DFT results

| Formula | Space group | Theory | Remark | Result |
|---|---|---|---|---|
| YMn2C2 | #70 | DFT-r2SCAN | - | elastic constant (C11) 238 GPa; elastic constant (C12) 46.1 GPa; elastic constant (C13) 101 GPa; elastic constant (C22) 267 GPa; elastic constant (C23) 76.4 GPa; elastic constant (C33) 266 GPa |
| Cu3In3SiSe8 | #81 | r2SCAN+rVV10 | - | elastic constant (C16) -0.7 GPa |
| YMn4Ga8 | I4/mmm | DFT-r2SCAN | - | elastic constant (C11) 151 GPa; elastic constant (C12) 65.3 GPa; elastic constant (C13) 37.8 GPa; elastic constant (C33) 125 GPa; elastic constant (C44) 44.8 GPa; elastic constant (C66) 42.1 GPa |
| VCrB3 | Cmcm | DFT-r2SCAN | - | elastic constant (C44) 245 GPa; elastic constant (C55) 215 GPa; elastic constant (C66) 189 GPa |
| Sr4YMg5 | P4/mmm | DFT-r2SCAN | - | elastic constant (C11) 33.6 GPa; elastic constant (C12) 19.6 GPa; elastic constant (C13) 18.8 GPa; elastic constant (C33) 32.6 GPa; elastic constant (C44) 23.7 GPa; elastic constant (C66) 24.8 GPa |
| Ba2GaSnN | #11 | r2SCAN+rVV10 | - | elastic constant (C46) -0.5 GPa |
| Y4Al4O11 | Pm | DFT-r2SCAN | - | elastic constant (C11) 373 GPa; elastic constant (C12) 131 GPa; elastic constant (C13) 122 GPa; elastic constant (C22) 298 GPa; elastic constant (C23) 119 GPa; elastic constant (C33) 301 GPa |
| Zr2W3Si4 | #14 | DFT-r2SCAN | - | elastic constant (C11) 338 GPa; elastic constant (C12) 169 GPa; elastic constant (C13) 141 GPa; elastic constant (C22) 341 GPa; elastic constant (C23) 128 GPa; elastic constant (C33) 353 GPa |
| Y2ZnGe | #11 | DFT-r2SCAN | - | elastic constant (C44) 70.3 GPa; elastic constant (C55) 38.2 GPa; elastic constant (C66) 53.9 GPa; elastic constant (C15) -2.7 GPa; elastic constant (C25) 5.1 GPa; elastic constant (C35) -10.0 GPa |
| La4BiAs2P | #10 | r2SCAN+rVV10 | - | elastic constant (C46) 18.3 GPa |
| Sr3Pd2Al4 | C2/m | DFT-r2SCAN | - | elastic constant (C46) -3.6 GPa |
| LaAg2Zn | C2/c | DFT-r2SCAN | elastically unstable | elastic constant (C46) 32.4 GPa |